Simulation summary

[PET-OMat-S (machine-learned potential)] Au3Ga (Immm): volume of the unit cell (8 atoms) = 141.9 Å³